r2SCAN+rVV10 predicts that Tl₂CuICl₃ (Immm) has a Fermi-level density of states g(EF) in the presence of SOC of 0.20 per eV per atom.

HSE06 with spin–orbit coupling predicts that holes in Pb3TiO6 (Cmc21) has a highest power factor normalised by the relaxation time at 300 K of 12 ×10¹⁰ W/(m K² s), a highest power factor normalised by the relaxation time at 600 K of 19 ×10¹⁰ W/(m K² s) and a highest power factor normalised by the relaxation time at 900 K of 21 ×10¹⁰ W/(m K² s).

DFT-HSE06 gives a missing O atom complexed with a C atom occupying an O lattice site (V(O)–C(O)) in alpha-quartz silica (remark: C_O–v_O(+2) has rearranged away from the named sites; the host may rearrange around C_O–v_O(+2); a lower state of C_O–v_O(+2) may be missing; C_O–v_O(+2) may not be converged) a metastable (+2/+3) level relative to the valence band maximum of 0.29 eV and a metastable (+2/+3) level's depth below the conduction band minimum of 7.50 eV.

DFT-HSE06 predicts that a neutral Cr-on-Al antisite defect (Cr(Al)) in CrAl (Fd3̄m) (32-atom supercell) (remark: doubtful) has a calculated energy gap between occupied and unoccupied states of 0.170 eV, a total spin magnetic moment of the cell of 3 μ_B and a maximum site-projected spin moment of 3.516 μ_B.

DFT-HSE06 predicts that MgPtTeO₆ (P3̄1c) has a calculated electronic band gap of 4.00 eV.

r2SCAN+rVV10 gives HgCdSeS (R3m) a phonon free energy at 50 K of 23 meV atom⁻¹, a phonon free energy at 100 K of 14 meV atom⁻¹, a phonon free energy at 200 K of -15 meV atom⁻¹, a phonon free energy at 298 K of -56 meV atom⁻¹, a phonon free energy at 600 K of -224 meV atom⁻¹ and a phonon free energy at 1000 K of -507 meV atom⁻¹.

r2SCAN with HSE06 band edges predicts that a N-on-Si antisite defect (N(Si)) in gamma-silicon nitride (Fd3̄m) (Wyck. 8a, frac. coords. 0.12 0.12 0.12) (remark: further charges may be stable) has a (0/+1) level relative to the valence band maximum of 2.01 eV, a (0/+1) level's depth below the conduction band minimum of 2.74 eV, a (-1/0) level relative to the valence band maximum of 2.45 eV, a (-1/0) level's depth below the conduction band minimum of 2.30 eV, a (-2/-1) level relative to the valence band maximum of 3.51 eV and a (-2/-1) level's depth below the conduction band minimum of 1.24 eV.

r2SCAN+U predicts that Cu₃GeO₄ (I4̄2m) has a nearest-neighbour Ge–O distance of 1.76 Å and a nearest-neighbour Cu–O distance of 2.00 Å.